| crystal | space group | functional | cell volume (hexagonal axes, 24 atoms) [Å³] | volume per atom [Å³] |
|---|---|---|---|---|
| CaZnAsH | R-3m, no. 166 | PET-MAD-S 1.6 (machine-learned potential) | 426.4 | 17.77 |